Simulation summary

MgCuO2 (R-3m) by PET-OMat-S (machine-learned potential) => volume of the unit cell (hexagonal axes) 116.4 Å³, number of atoms in the cell 12
BaSr<sub>2</sub>W<sub>2</sub>O<sub>9</sub> (#166) by DFT (r2SCAN) => volume of the unit cell (hexagonal axes) 556.5 Å³, number of atoms in the cell 42
double perovskite Sr<sub>2</sub>MnTeO<sub>6</sub> (#14) by r2SCAN+U => volume of the unit cell 260.8 Å³, number of atoms in the cell 20, volume per atom 13.04 Å³
Fe<sub>5</sub>CoNi<sub>2</sub>B<sub>8</sub> (#6) by MACE-MPA-0 (machine-learned potential) => volume of the unit cell 125.1 Å³, number of atoms in the cell 16
Bi2Cu2O5 (C2/m) by r2SCAN+rVV10 => volume of the unit cell 237.8 Å³, number of atoms in the cell 18
ZnHf<sub>3</sub>N<sub>2</sub> (#194) by DFT (r2SCAN) => volume of the unit cell (Z = 2) 169.7 Å³
Pb<sub>5</sub>SnS<sub>2</sub>Te<sub>4</sub> (#6) by PET-OMAD-S (machine-learned potential) => volume of the unit cell (12 atoms) 363.8 Å³
Cs<sub>2</sub>AgPbBr<sub>5</sub>Cl (#107) by DFT (r2SCAN) => volume of the unit cell (Z = 2) 699.2 Å³
CaTi2In4 (I4/mmm) by r2SCAN+SOC => volume of the unit cell 309.5 Å³, number of formula units Z 2, volume per atom 22.10 Å³
AlInN<sub>2</sub> (#65) by DFT (r2SCAN) => volume of the unit cell (16 atoms) 214.1 Å³
CuPO3 (P42/mnm) by DFT-PBEsol (remark: doubtful) => volume of the unit cell 268.3 Å³, number of formula units Z 4
MnFePd4Ga2 (P4/mmm) by DFT (r2SCAN) => volume of the unit cell 115.1 Å³, number of formula units Z 1
YCoNiAs<sub>2</sub> (#129) by DFT (r2SCAN) => volume of the unit cell (Z = 2) 156.0 Å³, volume per atom 15.60 Å³
Hg<sub>7</sub>Cu (#69) by DFT (r2SCAN) => volume of the unit cell (32 atoms) 736.8 Å³, volume per atom 23.03 Å³
η-Ta<sub>2</sub>N<sub>3</sub> by DFT-PBEsol => volume of the unit cell (Z = 4) 196.8 Å³
MgBeO<sub>2</sub> (#122) by DFT (r2SCAN) => volume of the unit cell 144.5 Å³, number of atoms in the cell 16
Li2Ag (Pnma) by DFT (r2SCAN) => volume of the unit cell 196.0 Å³, number of formula units Z 4, volume per atom 16.33 Å³
W3MoO12 (P4) by PET-MAD-S 1.6 (machine-learned potential) => volume of the unit cell 218.3 Å³, number of formula units Z 1
Fe<sub>2</sub>AlGa<sub>3</sub> (#5) by r2SCAN+rVV10 => volume of the unit cell 159.4 Å³, number of formula units Z 2
LiAg2BrCl2 (Cmc21) by r2SCAN+rVV10 => volume of the unit cell 569.3 Å³, number of formula units Z 4, volume per atom 23.72 Å³
ilmenite NiTiO3 (R-3) by r2SCAN+U => volume of the unit cell (hexagonal axes, 30 atoms) 303.6 Å³, volume per atom 10.12 Å³
VNb<sub>2</sub>CN<sub>2</sub> (#156) by DFT-PBEsol => volume of the unit cell (6 atoms) 60.78 Å³
SrPtTe (#109) by r2SCAN+SOC => volume of the unit cell 322.4 Å³, number of formula units Z 4
Ta<sub>2</sub>NbV<sub>2</sub>N<sub>5</sub> (#156) by r2SCAN+SOC => volume of the unit cell (10 atoms) 99.49 Å³
LaMnAl<sub>11</sub> (#12) by DFT (r2SCAN) => volume of the unit cell (Z = 2) 447.2 Å³
B2 MnNi (Pm-3m) by DFT (r2SCAN) => volume of the unit cell 24.92 Å³, number of formula units Z 1
Cu<sub>4</sub>In<sub>3</sub>Sn<sub>3</sub>BiSb (#6) by DFT-PBEsol => volume of the unit cell 524.6 Å³, number of atoms in the cell 24
Ag<sub>5</sub>In<sub>2</sub>O<sub>6</sub> (#162) by DFT (r2SCAN) => volume of the unit cell 184.0 Å³, number of formula units Z 1
SrInGaAs2 (P-3m1) by r2SCAN+rVV10 => volume of the unit cell 261.3 Å³, number of formula units Z 2, volume per atom 26.13 Å³
Zr<sub>5</sub>SiN<sub>8</sub> (#82) by PET-OMat-S (machine-learned potential) => volume of the unit cell (Z = 2) 382.5 Å³, volume per atom 13.66 Å³
Ba2NCl (R-3m) by DFT-PBEsol => volume of the unit cell (hexagonal axes, 12 atoms) 320.9 Å³
SiO<sub>2</sub> (silicon dioxide) (#4) by Vashishta (force field) => volume of the unit cell (12 atoms) 172.4 Å³